DFT results

r²SCAN shifted to the HSE06 gap run on PdRuO4 (P21/c) finished: zero-frequency electronic refractive index = 4.42, ε_∞ = 19.6, refractive index n (λ = 589 nm) = 3.41, static electronic birefringence = 0.307, birefringence Δn at 589 nm = 0.270, direct-transition absorption onset at α = 1 × 10⁴ cm⁻¹ = 0.78 eV